YCoAl₅ [P4/mmm, tetragonal]; r²SCAN; unit cell volume: 119.4 Å³; number of atoms in the cell: 7; volume per atom: 17.06 Å³
Sc₄MgO [C2/c, monoclinic]; r²SCAN; unit cell volume (24 atoms): 477.6 Å³